First-principles data

Calculations on stannite Cu2ZnSnSe4 with HSE06 + SOC yield a largest eigenvalue of the hole effective mass tensor of 0.74 mₑ, a hole density-of-states effective mass of 0.67 mₑ and an effective density of states in the valence band at 300 K of 1.4e+19 per cm³.